Calculated properties

Crystal & Space group & Method & Curie–Weiss temperature [K] \\
\hline
orthorhombic VRuAs & Pnma, #62 & r2SCAN & -309 \\
trigonal ZnNiSnF₆ & P312, #149 & r2SCAN+U & -3.2 \\
monoclinic Mn(SO₄)₂ (manganese(IV) sulfate) & C2/m, #12 & r2SCAN+U+rVV10 & -19 \\
triclinic BaCu₃V₂O₈(OH)₂ & P-1, #2 & r2SCAN+U & -15 \\
orthorhombic CuNi₃O₄ & Cmmm, #65 & r2SCAN & -372 \\
cubic Sr₂InRuO₆ & Fm-3m, #225 & r2SCAN & -208 \\
rhombohedral NaBi₂OsO₆ & R3, #146 & r2SCAN & -303 \\
monoclinic Zr₂Fe & C2/m, #12 & r2SCAN & 369 \\